We ran PBEsol on L12 AgAu3 and found that its conventional cell volume is 67.42 Å³ and its number of formula units Z is 1. When ZrPN3 (Amm2) is calculated with PET-MAD-S 1.6 (machine-learned potential), the cell volume V (10 atoms) is 145.8 Å³. We ran r2SCAN on Hf2TaC2N (P-3m1) and found that its unit cell volume is 70.34 Å³ and its number of formula units Z is 1. When B2 BePd (Pm-3m) is calculated with PBEsol, the cell volume V is 21.90 Å³ and the number of atoms in the cell is 2.